{"formula": "CaO₈Pd₄", "sg": "R3̄m", "case": "biaxially strained by +1.5% in the (0001) plane", "xc": "DFT (PBEsol)", "mean atomic volume [A^3/atom]": 14}